{"formula": "FeCo2", "sg": "Cmmm", "xc": "r2SCAN", "mean Bader basin volume (Fe) [Å³]": 10.9, "mean Bader basin volume (Co) [Å³]": 11.4}
{"formula": "a-Si0.7P0.16Mg0.14Ox", "xc": "r2SCAN+rVV10", "remark": "a learned potential made the glass", "harmonic heat capacity (500 K) [J/(g K)]": 0.977, "harmonic heat capacity (600 K) [J/(g K)]": 1.04}
{"formula": "Sc4GeTe2S", "sg": "P2/m", "xc": "r2SCAN", "mean Bader charge (Sc) [e]": 1.59, "mean Bader charge (Ge) [e]": -2.03, "mean Bader charge (Te) [e]": -1.33, "mean Bader charge (S) [e]": -1.65}
{"formula": "La5AgSn2", "sg": "I4/mmm", "xc": "r2SCAN", "states at the Fermi level [per eV per atom]": 1.02}
{"formula": "Zn3(PO4)2·H2O", "sg": "P21/c", "xc": "r2SCAN", "electrons per atom (filled shells, Zn 3d)": 9.9, "band centre from the valence band top (filled shells, Zn 3d) [eV]": -4.14, "electrons per atom (filled shells, H 1s)": 0.4, "band centre from the valence band top (filled shells, H 1s) [eV]": -6.92, "electrons per atom (filled shells, P 3p)": 1.0, "band centre from the valence band top (filled shells, P 3p) [eV]": -5.35}
{"formula": "Mg3Pb2HgS6", "sg": "P3m1", "case": "lattice fixed to that of Mg3Cd2HgS6", "xc": "HSE06", "calculated band gap [eV]": 1.52}
{"formula": "monoclinic Cu2SiS3", "sg": "Cc", "case": "p-type transport", "xc": "HSE06 + spin-orbit coupling", "Seebeck coefficient at 600 K (doping 1e+18 per cm³) [μV/K]": 711, "Seebeck coefficient at 600 K (doping 1e+19 per cm³) [μV/K]": 513, "Seebeck coefficient at 600 K (doping 1e+20 per cm³) [μV/K]": 318, "Seebeck coefficient at 600 K (doping 1e+21 per cm³) [μV/K]": 143}
{"formula": "Ba2LaFeO6", "sg": "Fm-3m", "xc": "r2SCAN+U", "distance to the next valence band of its spin [eV]": 0.00}
{"formula": "beta-tin Ge", "xc": "r2SCAN", "calculated band gap [eV]": 0.00}
{"formula": "Y2Fe2Si2C", "sg": "C2/m", "xc": "r2SCAN", "bulk modulus [GPa]": 108}
{"formula": "Mg2ZnGa3", "sg": "Fmmm", "xc": "r2SCAN", "interband ε2 (0.5 eV)": 69, "interband ε2 (0.75 eV)": 29, "interband ε2 (1 eV)": 19, "interband ε2 (1.25 eV)": 13, "interband ε2 (1.5 eV)": 13, "interband ε2 (2 eV)": 42}
{"formula": "Ti2SnPtS8", "sg": "P3m1", "xc": "PBEsol+DMFT", "largest lasting moment of a d shell in the paramagnet [μB]": 0.000, "largest instantaneous moment of a d shell [μB]": 1.396}